DFT results

[DFT-r2SCAN] Ca2O(SO4) (C2/m): d_NN(S–O) = 1.47 Å, d_NN(Ca–O) = 2.14 Å
[DFT-r2SCAN] TbTl (Pm-3m): modulus of rigidity = 19.7 GPa, Young's modulus E = 53.3 GPa, Poisson's ratio ν = 0.35, theoretical density = 11.2 g/cc, bulk modulus = 61.0 GPa, universal anisotropic index = 3.2
[DFT-r2SCAN] NiRh3Ge4 (Pm): K_0 = 168 GPa
[PBEsol+DMFT] Heusler AlCo2Ti, +1% [110] uniaxial strain: maximum PM-phase persistent d-shell moment = 0.358 μ_B, largest equal-time local magnetic moment of any d shell = 1.582 μ_B, quasiparticle mass enhancement = 1.682
[DFT-HSE06] AuSb3Sn2 (Cm): D(E) averaged from about 0.4 eV below to about 0.4 eV above E_F = 0.191 states/eV per atom
[DFT-r2SCAN] CaMg2Ni (Cmcm): V_zz(Ca) = 2.26 ×10²¹ V/m², asymmetry parameter of the electric field gradient at Ca = 0.59, Ca NQCC (absolute value) = 2.22 MHz, position of the highest-frequency peak in the calcium NQR spectrum = 0.459 MHz, V_zz(Mg) = 0.97 ×10²¹ V/m², asymmetry parameter of the electric field gradient at Mg = 1
[DFT-r2SCAN] (100) C15 Fe2Gd surface, terminated by half a plane of Gd over 2 Fe: work function φ = 3.09 eV
[DFT-r2SCAN] B3PtZr3 (P1): theoretical density = 8.63 g/cc, decomposition energy (negative if stable) = 65 meV atom⁻¹, cohesive energy = 6.87 eV/atom, DOS at the Fermi level = 0.30 per eV per atom
[DFT-r2SCAN] H4PtRb2 (P42/mnm): theoretical density = 4.24 g/cc, decomposition energy (negative if stable) = -39 meV atom⁻¹, cohesive energy = 2.84 eV/atom
[PET-OMat-S+D3(BJ) (machine-learned potential)] beta-HfS3Sr: heat of formation = -1.98 eV/atom
[DFT-r2SCAN] Ta6Cr5Fe (Immm): electronic density of states at the Fermi level N(E_F) = 0.64 per eV per atom
[DFT-r2SCAN] melt-quenched amorphous Ni82P13Al5 (remark: a learned potential made the glass): density (d) = 8.185 g/cc, mean number of nearest neighbours = 11.977, mean nearest-neighbour bond distance = 2.467 Å, ΔE_form = -0.194 eV/atom
[r2SCAN with spin–orbit coupling] BiCuO2 (P21/m) (remark: The undoped crystal's own electrons and holes change the coefficient by 10 μV/K or more up to 10¹⁹ per cm³ at 900 K, and the second set's often at heavier doping and lower temperature too. Those values, of which some even have their sign reversed, hang on the gap, and on giving electrons and holes the same relaxation time. r2SCAN usually makes a gap too narrow. HSE06 gives these bands a gap of 1.75 eV): ratio of electrical conductivity to relaxation time along the highest-conductivity axis at 600 K without doping = 0.0012 ×10¹⁸ per Ω m s, ratio of electrical conductivity to relaxation time along the highest-conductivity axis at 900 K without doping = 0.046 ×10¹⁸ per Ω m s, second-highest principal conductivity over scattering time at 600 K without doping = 0.00098 ×10¹⁸ per Ω m s, second-highest principal conductivity over scattering time at 900 K without doping = 0.039 ×10¹⁸ per Ω m s, σ_3/τ (undoped, 600 K) = 0.00068 ×10¹⁸ per Ω m s, σ_3/τ (undoped, 900 K) = 0.026 ×10¹⁸ per Ω m s
[DFT-PBEsol] NiCu3 (P4/mmm): ab-plane ρ × λ = 6.549 10⁻¹⁶ Ω m², ρλ figure of merit for c-axis transport = 8.255 10⁻¹⁶ Ω m², total energy with respect to the I4/mmm structure = -0.12 meV atom⁻¹
[DFT-r2SCAN] FeCo2 (C2/m): elastic tensor component C11 = 320 GPa, elastic tensor component C12 = 150 GPa, elastic tensor component C13 = 123 GPa, elastic tensor component C22 = 302 GPa, elastic tensor component C23 = 152 GPa, elastic tensor component C33 = 329 GPa
[DFT-r2SCAN] KNbO6Y2 (C2/m): V_zz(K) = 2.69 ×10²¹ V/m², asymmetry parameter of the electric field gradient at K = 0.51, K NQCC (absolute value) = 3.92 MHz, position of the highest-frequency peak in the potassium NQR spectrum = 2.04 MHz, V_zz(Nb) = 8.83 ×10²¹ V/m², asymmetry parameter of the electric field gradient at Nb = 0.01
[DFT-r2SCAN] CoNi (Pmmn): V_zz(Co) = 2.39 ×10²¹ V/m², asymmetry parameter of the electric field gradient at Co = 0.08, Co NQCC (absolute value) = 24.3 MHz, position of the highest-frequency peak in the cobalt NQR spectrum = 5.20 MHz, V_zz(Ni) = -0.48 ×10²¹ V/m², asymmetry parameter of the electric field gradient at Ni = 0.27
[DFT-r2SCAN] (10-11) 1T-LiS2V surface, terminated by half a plane of Li over S: tensile surface stress τ averaged over in-plane directions = 0.7 N/m
[r2SCAN shifted to the HSE06 gap] F8IrPb2 (C2/m): refractive index n (λ → ∞) = 1.75, ε_inf = 3.06, n at 589 nm = 1.71, Δn(λ → ∞) = 0.068, birefringence at a wavelength of 589 nm = 0.094, direct-transition absorption onset at α = 1 × 10⁴ cm⁻¹ = 1.99 eV
[DFT-r2SCAN] Al2Lu3NY3 (Fmm2): wavenumber of the lowest-lying optical phonon at the Brillouin zone centre (negative if imaginary) = 30.12 1/cm
[r2SCAN+rVV10] Ba4Ga4Se12Sn (P-421c), T = 300 K: lattice thermal conductivity = 0.93 W/m-K, κ_L (isotopically pure) = 0.94 W/m-K, κ_lat (grain size 100 nm) = 0.75 W/m-K, phonon thermal diffusivity D_ph = 0.67 mm²/s, C_V = 1.38 MJ/(m³ K), heat-capacity-weighted phonon–phonon linewidth in per cent of frequency = 1.6
[DFT-r2SCAN] Nb4O5 (P42/nmc): temperature derivative of thermal pressure in the a direction at room temperature = 4.0 MPa/K, thermal pressure slope ∂P_th/∂T along b at room temperature = 4.0 MPa/K, c-axis thermal pressure coefficient at room temperature = 4.1 MPa/K
[r2SCAN+rVV10] InSb (110)/Sc2Si2O7 (010) stack: ideal work of separation = 0.45 J m⁻², shortest film–substrate distance = 2.29 Å, interface dipole potential = 1.12 eV
[r2SCAN+rVV10 with HSE06 band edges] Co (0001)–1L-α-In2Se3 (tetrahedral In down) interface (remark: the sheet didn't stay whole; this method failed a lab check: a barrier's change between two contacts, against spectra): electron barrier height = -0.042 eV, hole barrier height = 1.58 eV